Task: estimate the r²SCAN result for Hf5TiN5 (C2/m).
Answer: Hf 5d contribution to N(E_F) in states per eV per Hf atom 0.44, Ti 3d contribution to N(E_F) in states per eV per Ti atom 0.93 and N 2p contribution to N(E_F) in states per eV per N atom 0.093

Q: What does r2SCAN with HSE06 band edges give for the W_Nb defect in LiNb3O8 (Cmcm) (site (0, 0.13, 0.56), multiplicity 8, Wyckoff letter f) (remark: further charges may be stable)?
A: The (0/+) charge transition level above the VBM is 3.49 eV.

Q: What does r2SCAN+rVV10 give for Sr2Mn2OF6 (Fd-3m)?
A: The theoretical bandgap is 2.92 eV.

Q: What does r²SCAN give for Rb2TiHF7 (P21/m)?
A: The H NQCC (absolute value) is 0.212 MHz and the highest ν_NQR(H) is 0.159 MHz.